Calculated properties

At the r2SCAN with independent particles and HSE06's gap, at long wavelengths level, tetragonal Ga2SiTe (space group I-42d, #122) (gap: HSE06, wavelength: 2000, thickness: 500) shows an independent-particle refractive index in the long-wavelength limit of 3.393 and a long-wavelength birefringence in the independent-particle approximation of 0.033. According to r2SCAN with independent particles and G0W0's gap, at long wavelengths, orthorhombic boron oxyfluoride (space group Pca21, #29) (gap: G0W0, wavelength: 308, thickness: 500) has an independent-particle refractive index in the long-wavelength limit of 1.43 and a long-wavelength birefringence in the independent-particle approximation of 0.012.